First-principles data

- AuCoIn (P63/mmc, hexagonal): SevenNet-l3i5 (machine-learned potential) unit cell volume 99.31 Å³, number of formula units Z 2
- In4Al3N7 (R3m, rhombohedral): r2SCAN meta-GGA unit cell volume (hexagonal axes, Z = 3) 451.0 Å³, volume per atom 10.74 Å³
- TiNi5 (F-43m, cubic): DFT (PBEsol) unit cell volume (Z = 4) 271.5 Å³, volume per atom 11.31 Å³
- rock-salt TiC (Fm-3m): r²SCAN+rVV10 unit cell volume (8 atoms) 80.66 Å³
- La3Co3Sb (P21/m, monoclinic): r2SCAN meta-GGA unit cell volume (Z = 2) 348.0 Å³, volume per atom 24.86 Å³
- SrMg3Pd2 (P6/mmm): r2SCAN meta-GGA unit cell volume 131.9 Å³, number of atoms in the cell 6
- GeRuSe (Pmn21, orthorhombic): r2SCAN meta-GGA unit cell volume (Z = 2) 104.0 Å³
- Mg2NiZn (Fm-3m, cubic): DFT-LDA unit cell volume (Z = 4) 232.5 Å³, volume per atom 14.53 Å³
- PbSnSSe (R3m, rhombohedral): DFT (PBEsol) unit cell volume (hexagonal axes, Z = 3) 310.2 Å³
- MgNb6O16 (P1): r2SCAN meta-GGA unit cell volume 276.9 Å³, number of formula units Z 1
- ordered Sn2.5Ge0.5C2 (Cm, monoclinic): r2SCAN meta-GGA unit cell volume 358.6 Å³, number of atoms in the cell 20, volume per atom 17.93 Å³
- C42H24N16O2 (P-1, triclinic): HSE06+D3(BJ) (remark: doubtful: the cell isn't fully relaxed) unit cell volume 897.6 Å³, number of formula units Z 1, volume per atom 10.69 Å³